Computed values

1. VCoPdPt (I-4m2, no. 119): r²SCAN ΔE_hull 83 meV atom⁻¹, cohesive energy 5.09 eV/atom, D(EF) 0.51 per eV per atom, Sommerfeld constant without mass enhancement 4.84 mJ/(mol K²), mass per unit volume 12.45 g/cc, formation enthalpy with spin-orbit coupling -0.285 eV/atom
2. Hf2Ni3Zn2 (R-3m): r²SCAN ΔE_hull 70 meV atom⁻¹, cohesive energy 4.60 eV/atom, D(EF) 0.43 per eV per atom, Sommerfeld constant without mass enhancement 7.07 mJ/(mol K²), mass per unit volume 10.6 g/cc, formation enthalpy with spin-orbit coupling -0.372 eV/atom
3. Nb4AlSiC2 (P-6m2): r²SCAN ΔE_hull 76 meV atom⁻¹, cohesive energy 6.75 eV/atom, D(EF) 0.29 per eV per atom, Sommerfeld constant without mass enhancement 5.52 mJ/(mol K²), mass per unit volume 6.57 g/cc
4. Sc5RuPt4 (P4/mmm, no. 123): r²SCAN ΔE_hull 15 meV atom⁻¹, cohesive energy 6.11 eV/atom, D(EF) 0.46 per eV per atom, Sommerfeld constant without mass enhancement 10.8 mJ/(mol K²), mass per unit volume 10.57 g/cc, formation enthalpy with spin-orbit coupling -1.170 eV/atom
5. LaInSn6 (P4/mmm): r²SCAN ΔE_hull 119 meV atom⁻¹, cohesive energy 3.42 eV/atom, D(EF) 0.37 per eV per atom, Sommerfeld constant without mass enhancement 6.96 mJ/(mol K²), mass per unit volume 7.34 g/cc, formation enthalpy with spin-orbit coupling -0.177 eV/atom
6. HfPdSn (P6_3mc, no. 186): r²SCAN ΔE_hull 100 meV atom⁻¹, cohesive energy 5.25 eV/atom, D(EF) 0.19 per eV per atom, Sommerfeld constant without mass enhancement 1.35 mJ/(mol K²), mass per unit volume 11.19 g/cc, formation enthalpy with spin-orbit coupling -0.671 eV/atom
7. Y3Np2O10 (C2/m, no. 12): r²SCAN ΔE_hull 7 meV atom⁻¹, cohesive energy 6.88 eV/atom, D(EF) 0.17 per eV per atom, Sommerfeld constant without mass enhancement 6.1 mJ/(mol K²), mass per unit volume 7.94 g/cc, formation enthalpy with spin-orbit coupling -3.605 eV/atom
8. Ti3Mn3SiAs2 (P-62m, no. 189): r²SCAN ΔE_hull 0.0 meV atom⁻¹, cohesive energy 4.55 eV/atom, D(EF) 0.46 per eV per atom, Sommerfeld constant without mass enhancement 9.81 mJ/(mol K²), mass per unit volume 6.11 g/cc